Computed values

Q: What does r²SCAN+rVV10 give for Ba1 Cu1 Gd1 Se3 (space group #63) (at 600 kelvin)?
A: The median vg of heat-carrying phonons along the direction of lowest κ is 1.5 km s⁻¹ and the τ_median of heat carriers along the axis of smallest κ is 9.2 ps.

Task: estimate the r²SCAN+rVV10 result for Cr1 S6 V2 (space group #13) (at 300 kelvin).
Answer: median vg of heat-carrying phonons along the direction of lowest κ 2.0 km s⁻¹ and τ_median of heat carriers along the axis of smallest κ 39 ps